formula  space group  theory  result
F1 La1 O1  No. 129  r2SCAN+rVV10  largest acousto-optic figure of merit for longitudinal sound 0.84 10⁻¹⁵ s³/kg; largest Brillouin figure n⁷p²/ρv 52.0 10⁻⁹ m² s/kg; change of the mean refractive index with pressure 1.82 10⁻³ per GPa; largest stress-optic coefficient 5.56 per TPa
O1 Sb6 Se2 Sn9  No. 1  r²SCAN  net magnetic moment 0.00 μB per atom